First-principles data

## hcp zinc
BEEF-vdW results
C66: 60.0 GPa
expt.: C66 63.6 GPa (hexagonal, single crystal, 298 K)